Q: What does DFT (r2SCAN) give for Ni2 Pd3 Pt2 (space group C2/m, No. 12)?
A: The Js is 0.44 T and the degree of spin polarisation at the Fermi energy is -44 %.

Task: estimate the DFT (r2SCAN) result for wurtzite SiGe (space group P63mc) (-2.4% biaxial strain in the (0001) plane).
Answer: cell volume per atom 20.4 A^3/atom

Q: What does r²SCAN+rVV10 give for C11H13NO (space group P21)?
A: The elastic constant C46 is -2.4 GPa.

Task: estimate the hybrid DFT (HSE06) result for Al on Si's site next to interstitial Li in diamond cubic Si (space group Fd-3m) (remark: shallow levels aren't counted).
Answer: equilibrium charge state over the whole gap 0 e

Task: estimate the WC result for I6 In1 K3 Tl2 (space group Cm, No. 8).
Answer: cell volume per atom 41.4 A^3/atom

Q: What does DFT (r2SCAN) give for Ag1 La2 Ru1 (space group Amm2, No. 38)?
A: The formation energy per atom is -0.26 eV per atom.

Q: What does DFT (r2SCAN) give for the (010) Gd1 N2 O1 Ta1 surface (space group Pna2_1, No. 33)?
A: The surface ionization energy is 5.16 eV.

Q: What does r²SCAN with HSE06 band edges give for Mg on Al's site in Ag2Al2Se3S (space group C2) (in the growth that favours it most)?
A: The formation energy (charge 0, Fermi level at VBM) is 1.30 eV and the formation energy (charge -1, Fermi level at VBM) is 1.50 eV.